Calculated properties

Crystal & Symmetry & Functional & Result \\
\hline
AlPS4 & P-1 & r2SCAN+rVV10 & hole eff. mass (12° from a) 1.1 mₑ; hole effective mass mh* at 12° to the [01−1] axis 2.2 mₑ; hole effective mass mh* at 20° to the [011] axis 4.3 mₑ \\
Fe4CoGe2 & R-3m & r2SCAN & worst-axis resistivity scaling figure of merit ρ0 × λ 15.1 ×10⁻¹⁶ Ω m²; current spin polarisation P 77 % \\